{"formula": "Au2Ga2Al", "sg": "P6_3/mmc", "xc": "r²SCAN", "volume-specific absorption cross-section σ_abs/V of a small sphere in H₂O (400–700 nm) [μm²/μm³]": 11, "volume-specific absorption cross-section σ_abs/V of a small sphere in H₂O (700–1350 nm) [μm²/μm³]": 4.5}
{"formula": "Ba2In3Ge", "sg": "Pmm2", "xc": "r²SCAN", "volume-specific absorption cross-section σ_abs/V of a small sphere in H₂O (400–700 nm) [μm²/μm³]": 14, "volume-specific absorption cross-section σ_abs/V of a small sphere in H₂O (700–1350 nm) [μm²/μm³]": 5.4}
{"formula": "Ba3Ga2Sn4", "sg": "C2/m", "xc": "r²SCAN", "volume-specific absorption cross-section σ_abs/V of a small sphere in H₂O (400–700 nm) [μm²/μm³]": 11, "volume-specific absorption cross-section σ_abs/V of a small sphere in H₂O (700–1350 nm) [μm²/μm³]": 3.8}
{"formula": "Ti2VW", "sg": "F-43m", "xc": "r²SCAN", "volume-specific absorption cross-section σ_abs/V of a small sphere in H₂O (400–700 nm) [μm²/μm³]": 13, "volume-specific absorption cross-section σ_abs/V of a small sphere in H₂O (700–1350 nm) [μm²/μm³]": 5.0}